Computed values

Compound; Symmetry; Functional; Result
Mg2CrO4; C2/c; r2SCAN + SOC; "magnetic anisotropy energy 0.083 meV per magnetic atom; magnetic anisotropy field 1.4 T; magnetic hardness parameter 1.49; bound on the energy product 21 kJ/m³; spin magnetisation 0.32 T"
VPt9Sn2; P4/mmm; r2SCAN + SOC; "magnetic anisotropy energy 1.2 meV per magnetic atom; spin magnetisation 0.08 T"
HfCo3Al2; P-3m1; r2SCAN + SOC; magnetic anisotropy energy 0.030 meV per magnetic atom